| Crystal | Symmetry | Functional | Remark | Result |
|---|---|---|---|---|
| rhombohedral RuNa₂I₆ | R-3 | LDA | another spin order may be lower | net magnetic moment 1.78 μB/formula unit |
| Mn2O(BO3) | P21/c | r²SCAN+U | - | net magnetic moment per formula unit 0.00 μB |
| triclinic ZnVC | P1 | r²SCAN | the magnetic order is undecided | net moment 0.01 μB/formula unit |
| tetragonal LiRbC₂ | P4/nmm | r²SCAN | - | magnetic moment per formula unit 0.00 μB |
| cubic Rh₂LiGe | Fm-3m | r²SCAN | - | total spin moment 0.00 μB per formula unit |
| orthorhombic Mo₂CS₂ | Cmcm | r²SCAN | - | total magnetic moment per formula unit 0.00 μB |
| CaMn2O4 | I41/a | PBEsol | not the ground state | total magnetic moment 8.00 μB/formula unit |
| cubic MoAg₃Se₄ | P-43m | r²SCAN+rVV10 | - | total spin moment 1.00 μB/formula unit |
| alpha-MnS | Fm-3m | PBE | not the ground state | total magnetic moment 4.53 μB/formula unit |
| orthorhombic Zr₃N₂ | Immm | PBEsol | - | total spin moment per formula unit 0.00 μB |
| monoclinic CdSbS₂Br | C2/m | r²SCAN+rVV10 | - | net moment per formula unit 0.00 μB |
| antiperovskite Fe₂Ni₂N | P4/mmm | LDA | - | total spin moment per formula unit 5.38 μB |
| triclinic Cd₃Ag₆Sb₄Se₉S₃ | P1 | r²SCAN | - | net magnetic moment 0.00 μB per formula unit |
| CoPdNi4 | P2/m | LDA | another spin order may be lower | magnetic moment 4.49 μB per formula unit |
| Ag2CrO5 | C2/c | r²SCAN | - | magnetic moment per formula unit 0.00 μB |
| orthorhombic chromium(II) orthosilicate | Fddd | r²SCAN+rVV10 | - | net magnetic moment per formula unit 0.00 μB |
| Li2Ca3Rh7 | R-3m | r²SCAN | the magnetic order is undecided | total magnetic moment 0.00 μB per formula unit |
| tetragonal MnCo₂Ge | P4/mmm | r²SCAN | - | total spin moment 5.0 μB per formula unit |
| cubic BiRuLa₂O₆ | Fm-3m | LDA | another spin order may be lower | total magnetic moment per formula unit 0.63 μB |
| trigonal Ge₃TeSe₂ | P3m1 | HSE06+D3 | - | magnetic moment 0.00 μB per formula unit |
| Nb13In3 | Fm-3 | r²SCAN | - | magnetic moment per formula unit 0.00 μB |
| Y2Os | Pnma | r²SCAN | - | magnetic moment 0.00 μB/formula unit |
| monoclinic Os₃Ca₂B₅ | C2 | PBE | - | net moment 0.00 μB per formula unit |
| monoclinic CrLiCl₃ | Cc | r²SCAN+U | - | net magnetic moment 4.0 μB per formula unit |